Computed values

Formula  Symmetry  Case  Method  Result
Mg9Nb7O24  R3  double counting: fixed, bands: r2scan, kelvin: 600  r2SCAN+DMFT at 600 K with a fixed double counting, paramagnetic  paramagnetic DMFT band gap 0.0 eV; largest long-lived local moment along one axis in paramagnetic DMFT 0.56 Bohr magnetons; largest instantaneous local magnetic moment along one axis from DMFT 1.50 Bohr magnetons
SbAs  R-3m  -  r2SCAN+rVV10  reflectance (λ = 450 nm) 66 %; reflectance (λ = 550 nm) 60 %; reflectance (λ = 633 nm) 60 %; reflectance (λ = 650 nm) 60 %
Hf2TiCoV4Ge4  Amm2  -  r2SCAN  ρ 8.534 g/cm3; average nearest-neighbor distance ⟨dNN⟩ 2.586 Å; unit cell dimension a 5.150 Å; b lattice parameter 5.152 Å; c-axis lattice parameter 14.05 Å; average nearest-neighbor distance around Ti (CN = 5) 2.657 Å
RbAgInF6  C2  -  HSE06  wavenumber of the lowest-lying optical phonon at the Brillouin zone centre (negative if imaginary) 63.65 1/cm
La2Si2O7  P2_1/c  -  DD-RSH-CAM with spin-orbit coupling  calculated difference between the lowest direct and fundamental band gaps (E_dir − Eg) in DD-RSH-CAM 0.12 eV
cubic MgAl2O4(110) on top of cubic Si(110)  -  -  r2SCAN+rVV10  work per unit area to separate the interface into two free surfaces 1.62 J m⁻²; minimum atom–atom distance between film and substrate 1.73 Å; interfacial dipole shift -1.63 eV
SrNiAl2  Cmcm  -  r2SCAN  average DOS within approximately ±0.2 eV of the Fermi level 0.464 states/eV per atom
YNiHf2N4  Cmcm  -  r2SCAN  electronic density of states at the Fermi level N(EF) 0.22 per eV per atom
ordered Ge0.875Si0.125  Cm  -  PBEsol  calculated Eg^dir 0.190 eV
TeSe2  C2  -  r2SCAN+rVV10  elastic modulus c44 28.9 GPa; elastic modulus c55 25.3 GPa; elastic modulus c66 10.8 GPa; elastic modulus c15 6.5 GPa; elastic modulus c25 -8.5 GPa; elastic modulus c35 2.6 GPa
TlPuGeO5  P-1  -  r2SCAN shifted to the HSE06 gap  static index of refraction (electronic only) 2.27; electronic contribution to the dielectric constant 5.13; n at 589 nm 2.59; Δn (long-wavelength limit) 0.155; birefringence at 589 nm 0.310; direct absorption onset at α = 1 μm⁻¹ 2.04 eV
cubic Na3PS4  -  -  r2SCAN  mean energy of the longitudinal polar phonons 24 meV
MgHfN2  I4_1/amd  -  HSE06  calculated Eg^dir 1.797 eV
LiSr2TaN3F  Pbca  -  r2SCAN  mean Bader charge on lithium atoms 0.89 e; mean Bader charge on strontium atoms 1.53 e; mean Bader charge on tantalum atoms 2.35 e; mean Bader charge on nitrogen atoms -1.80 e; mean Bader charge on fluorine atoms -0.90 e
C2H4N12  P2_1/c  -  r2SCAN+rVV10  modulus of elasticity in shear 8.2 GPa; Young's modulus 20.8 GPa; Poisson's ratio 0.27; ρ 1.74 g/cm3; K 14.4 GPa; elastic anisotropy (universal index) 7.5
Zr2N2Se  Immm  -  r2SCAN shifted to the HSE06 gap  calculated E_onset − Eg 0.06 eV; direct absorption onset at α = 10 μm⁻¹ 3.65 eV; direct contribution to the absorption coefficient at 589 nm 0.00 per μm; ideal solar conversion efficiency of a 0.5 micron thick PV cell without phonon-assisted absorption 11.0 %